First-principles data

compound	space group	theory	result
Y3AgAl3Ge2	P-62m	optB88-vdW	unit cell volume 185.4 Å³; number of formula units Z 1
Sr2PtI	P21/m	PBEsol	unit cell volume (8 atoms) 252.7 Å³; volume per atom 31.59 Å³